With r²SCAN+rVV10, we obtain for La<sub>4</sub>Sb<sub>2</sub>Te (I-42d) an absorption cross section per unit volume of a small sphere in water from 400 to 700 nm of 17 μm²/μm³ and an absorption cross section per unit volume of a small sphere in water from 700 to 1350 nm of 11 μm²/μm³. Calculations on a neutral vacancy on the Ir sublattice (V<sub>Ir</sub>) in Mn-Ir compound MnIr<sub>4</sub> (I4/m) (Ir-rich) with r²SCAN yield a defect formation energy of 2.05 eV. Calculations on MoPt2Si3 on GaSb(001) with r²SCAN yield an interface energy E<sub>int</sub> of 0.68 J m-2. Calculations on ThGeS<sub>4</sub> (I4<sub>1</sub>/amd) with r²SCAN+rVV10 yield an effective mass of electrons of 0.29 mₑ. With r²SCAN+rVV10, we obtain for a film of cubic Co<sub>2</sub>FeAl(110) on cubic Ta(110) a separation work of 4.93 J m-2, a shortest distance across the interface of 2.53 angstrom and a work function difference (Co<sub>2</sub>FeAl minus Ta) of -0.110 eV. Calculations on the Mg-Pt-Zn compound Mg<sub>2</sub>PtZn (Cmcm) with r²SCAN yield a K<sub>0</sub> of 84 GPa. Calculations on conduction-band electrons in alpha-LiErO<sub>2</sub> with HSE06 yield a thermopower S with 1e+18 carriers/cm³ at 600 K of -484 uV/K, a thermopower S with 1e+19 carriers/cm³ at 600 K of -289 uV/K and a thermopower S with 1e+20 carriers/cm³ at 600 K of -118 uV/K. With HSE06, we obtain for ZrSiPo (P4/nmm) a ρ of 7.43 g/cm3 and an E<sub>hull</sub> (compound itself excluded from the hull) of 0 meV atom⁻¹. Calculations on the Ba-Ru-In compound BaRuIn<sub>4</sub> (Pmma) with r²SCAN yield an average interband ε₂ between 800 and 2500 nm of 24. Calculations on La2Pd4Zn5 (Fmmm) with r²SCAN yield an E<sub>form</sub> of -0.65 eV per atom. Calculations on cubic ZnS(110) on orthorhombic BiGaO<sub>3</sub>(001), coincidence cell 2 with r²SCAN+rVV10 with HSE06 band edges yield a barrier height for holes going from ZnS to BiGaO<sub>3</sub> of 0.799 eV and a barrier height for electrons going from BiGaO<sub>3</sub> to ZnS of 1.26 eV. With HSE06, we obtain for a S-for-O substitution (S<sub>O</sub>) in melt-quenched amorphous Sr<sub>20</sub>Ti<sub>20</sub>O<sub>60</sub> (mean over sites) (remark: this method missed its lab check; a learned potential made the glass) an ε<sub>vert</sub>(+1→0) − E<sub>VBM</sub> of 3.11 eV, a vertical (Franck–Condon) +1 → 0 transition level below the CBM of 1.70 eV, an ε<sub>vert</sub>(0→+1) − E<sub>VBM</sub> of 0.29 eV, a vertical (Franck–Condon) 0 → +1 transition level below the CBM of 4.52 eV, an ε<sub>vert</sub>(-1→0) − E<sub>VBM</sub> of 2.92 eV and a vertical (Franck–Condon) -1 → 0 transition level below the CBM of 1.88 eV.